Calculated properties

| Compound | Symmetry | System | Functional | Remark | Result |
|---|---|---|---|---|---|
| SnOs<sub>4</sub>Ti<sub>2</sub>Ge | P4/mmm | - | hybrid DFT (HSE06) | - | calculated VBM–CBM gap 0.63 eV |
| WCoSr<sub>2</sub>O<sub>6</sub> | P-1 | - | r2SCAN+U | - | convex hull distance ΔE<sub>hull</sub> 0.0 meV/atom; theoretical density 6.83 g/cm^3 |
| Ru<sub>3</sub>Ba<sub>4</sub>PoO<sub>12</sub> | C2/m | - | hybrid DFT (HSE06) | - | calculated E<sub>g</sub>^dir 1.56 eV |
| PuLi<sub>5</sub>O<sub>6</sub> | C2/m | - | DFT (r2SCAN) | - | effective valence band density of states (300 K) 1.1e+20 cm^-3; valence-band separation E<sub>v1</sub> − E<sub>v2</sub> within the VBM spin channel 0.24 eV; absolute VBM↑–VBM↓ separation 0.15 eV |
| Ga<sub>2</sub>Co<sub>3</sub>Mn | P-3m1 | under 3 GPa pressure | DFT-PBEsol | - | net magnetization 0.71 Bohr magnetons per atom |
| BeCoB | Pna2<sub>1</sub> | - | DFT (r2SCAN) | - | compression modulus 237 GPa |
| Pt7Ag6 | R-3m | - | DFT (r2SCAN) | - | ω<sub>p</sub> 4.41 eV; v<sub>F</sub>,rms 5.28 ×10⁵ m/s; ρ<sub>0</sub> × λ 14.6 ×10⁻¹⁶ Ω m²; smallest intraband plasma frequency 2.40 eV; largest principal value of ω<sub>p</sub> 5.13 eV; resistivity–mean free path product along the best axis 11.1 ×10⁻¹⁶ Ω m² |
| nickel germanide/AlGaSb<sub>2</sub>(001) | - | - | r2SCAN with HSE06 band edges | this method failed a lab check: a barrier's change between two contacts on one III–V crystal; this method failed a lab check: a barrier's change between two nitrides or other such compounds on Si or Ge | barrier height Φ<sub>Bn</sub> 0.462 eV; barrier height Φ<sub>Bp</sub> 0.386 eV |
| HfTiFeCo | F-43m | - | r2SCAN with spin–orbit coupling | - | orbital moment of Hf for a-axis magnetisation -0.010 Bohr magnetons; orbital moment of Ti for a-axis magnetisation -0.034 Bohr magnetons; orbital moment of Fe for a-axis magnetisation 0.017 Bohr magnetons; orbital moment of Co for a-axis magnetisation 0.053 Bohr magnetons |
| Sr2Pd9Al16 | Immm | - | DFT (r2SCAN) | - | ΔE<sub>f</sub> -0.74 eV/atom |
| Cu<sub>2</sub>BaSi | Pmmn | neutral silicon self-interstitial (Si<sub>i</sub>), 32 atoms per supercell | DFT (r2SCAN) | - | maximum host-atom displacement 1.516 Å |
| VMo4Ir5 | P4/mmm | - | DFT (r2SCAN) | - | net magnetization 0.00 Bohr magnetons per atom |
| Cd<sub>3</sub>AuPd<sub>4</sub> | Pmmm | (0 0 1) surface plane | DFT (r2SCAN) | - | surface energy γ 1.19 J m⁻² |
| AlCu<sub>4</sub>P<sub>2</sub> | Cm | - | r2SCAN+rVV10 | - | net magnetization 0.00 Bohr magnetons per atom |
| Pt<sub>2</sub>TaTi | P4/mmm | - | DFT (r2SCAN) | - | local magnetic moment on Ti 0.62 Bohr magnetons |
| C8H10Br2MnN4O2 | C2/c | - | hybrid DFT (HSE06) | - | calculated E<sub>g</sub>^dir 2.75 eV |